Calculated properties

| compound | symmetry | method | result |
|---|---|---|---|
| HfZrNi4Cu6 | Immm | GGA-PBEsol | conventional cell volume (24 atoms) 308.4 Å³ |
| Sc2O2Se | I4/mmm | GGA-PBEsol | unit cell volume 144.7 Å³; number of formula units Z 2 |